Simulation summary

Task: estimate the r²SCAN + SOC result for NbCoSi (Pnma) (remark: The undoped crystal's own electrons and holes change the coefficient by 10 μV/K or more up to 10²¹ per cm³ at 300 K, up to 10²¹ at 600 K and up to 10²¹ at 900 K, and the second set's often at heavier doping and lower temperature too. Those values, of which some even have their sign reversed, hang on the overlap, and on giving electrons and holes the same relaxation time).
Answer: intrinsic carrier concentration at 300 K 7.5e+20 cm⁻³, intrinsic carrier concentration at 600 K 9.7e+20 cm⁻³ and intrinsic carrier concentration at 900 K 1.4e+21 cm⁻³